First-principles data

When HfTiWAl2Ga in Cm (1 + 1 superlattice) is calculated with r2SCAN, the mean distance from Hf to its 16 nearest neighbours is 3.088 Å and the mean distance from Ti to its 16 nearest neighbours is 3.088 Å.